compound & functional & Curie temperature T$_{C}$ neglecting the 4f magnetic moments [K] & MFA critical temperature neglecting the 4f magnetic moments [K] & θ$_{CW}$ without 4f moments [K] & spin-wave bandwidth [meV] & D$_{sw}$ [meV Å²] & micromagnetic exchange constant [pJ/m] \\
\hline
orthorhombic perovskite NdO$_{3}$Ti & r²SCAN+U & 38 & 53 & 53 & 52 & 74 & 0.48 \\